Task: estimate the r²SCAN+rVV10 result for C4H12I3O2S2Tl (C2/c).
Answer: Tl 6s electron count per atom (filled states) 1.2, centroid of the occupied Tl 6s PDOS (E_VBM = 0) -5.71 eV, Tl 6p electron count per atom (filled states) 1.3, centroid of the occupied Tl 6p PDOS (E_VBM = 0) -4.53 eV, H 1s electron count per atom (filled states) 0.6 and centroid of the occupied H 1s PDOS (E_VBM = 0) -5.13 eV

Q: What does r2SCAN give for CrNi6Rh (P-6m2)?
A: The Cr 3d electron count per atom (filled states) is 5.2, the normalized first moment of the occupied Cr 3d projected density of states about E_F is -1.77 eV, the Ni 3d electron count per atom (filled states) is 8.8, the normalized first moment of the occupied Ni 3d projected density of states about E_F is -2.31 eV, the Rh 4d electron count per atom (filled states) is 8.3 and the normalized first moment of the occupied Rh 4d projected density of states about E_F is -3.36 eV.